Simulation summary

When the (010) surface of PbC2O4·2H2O in Pnma (ending in 2 O over CH2) is calculated with r²SCAN+rVV10, the onset of empty surface states below the bulk CB edge is 0.13 eV and the isotropic surface stress f (tensile positive) is -0.1 N/m.

When the (1 0 3) facet of tetragonal LiUN$_2$ in I4$_1$/amd (U termination above N) is calculated with r2SCAN meta-GGA, the onset of empty surface states below the bulk CB edge is 0.18 eV and the isotropic surface stress f (tensile positive) is 1.2 N/m.

When the (1 0 1) facet of tetragonal BaDy$_2$PdO$_5$ in P4/mbm (Dy termination above 2 O) is calculated with r2SCAN meta-GGA (remark: 4f levels left out), the onset of empty surface states below the bulk CB edge is 1.40 eV and the isotropic surface stress f (tensile positive) is 0.4 N/m.

When the (1 0 1) facet of tetragonal ZnSiSb$_2$ in I-42d (half a layer of Sb termination above Zn, Sb and Si) is calculated with r²SCAN+rVV10, the onset of empty surface states below the bulk CB edge is 0.34 eV and the isotropic surface stress f (tensile positive) is 1.6 N/m.

When the (1 1 0) facet of orthorhombic Fe$_2$TiO$_5$ in Cmcm (2 O termination above O) is calculated with r²SCAN+U, the onset of empty surface states below the bulk CB edge is 0.21 eV and the isotropic surface stress f (tensile positive) is 1.9 N/m.

We ran r2SCAN meta-GGA on the (11-24) facet of hexagonal Ba$_3$(BO$_3$)P in P6$_3$/mmc (O termination above Ba) (remark: The ionisation energy lies outside the usual range, so it may be wrong) and found that its onset of empty surface states below the bulk CB edge is 0.81 eV and its isotropic surface stress f (tensile positive) is 0.0 N/m.

When the (010) surface of LaMgB3O7 in Cmme (ending in half a plane of LaO over BO) is calculated with r2SCAN meta-GGA, the onset of empty surface states below the bulk CB edge is 0.59 eV and the isotropic surface stress f (tensile positive) is -1.5 N/m.

When FePtSbO6(10-10) in P-31c, trigonal (top layer PtO2 (out of PtSbO4), then SbO2 (out of PtSbO4) and Fe2O4) is calculated with r²SCAN+U, the onset of empty surface states below the bulk CB edge is 1.05 eV and the isotropic surface stress f (tensile positive) is -1.0 N/m.

When the (1 1 0) facet of orthorhombic ZnScRhO$_4$ in Imma (half a layer of Zn termination above 2 O) is calculated with r2SCAN meta-GGA, the onset of empty surface states below the bulk CB edge is 0.18 eV and the isotropic surface stress f (tensile positive) is 0.4 N/m.